At the r²SCAN level, V2Pt9Al (P4/mmm, No. 123) shows a N_3d(E_F) of V in states/(eV·V atom) of 0.77, a N_5d(E_F) of Pt in states/(eV·Pt atom) of 0.60 and a N_3p(E_F) of Al in states/(eV·Al atom) of 0.075.
At the r²SCAN level, LaYTiO5 (P2_1/c, No. 14) shows a computed smallest direct gap of 3.91 eV.
At the HSE06 level, Ba2HgSOBr2 (Cm) (remark: doubtful: the cell and its end members may not have kept one structure) shows a Ba2HgO2Br2–Ba2HgS2Br2 mixing energy (C2/m endmembers as reference) of 44.65 meV/atom.
At the r²SCAN+rVV10 level, the Ga(010)/Ta-terminated TaN(0001) (ε-TaN structure) interface shows a work of interfacial separation per unit area of 4.31 J/m², a work of adhesion W_ad (at most 2γ_metal) of 2.64 J/m², a Young–Dupré contact angle of 0 deg and an equilibrium interfacial distance d_0 of 1.85 Å.